| Compound | Space group | Functional | Number of 1s electrons per hydrogen atom in filled states | H 1s-band center vs. VBM (occupied states) [eV] | Number of 2p electrons per fluorine atom in filled states | F 2p-band center vs. VBM (occupied states) [eV] |
|---|---|---|---|---|---|---|
| SbO2H5F6 | P-1 | r²SCAN+rVV10 | 0.4 | -6.09 | 5.6 | -2.05 |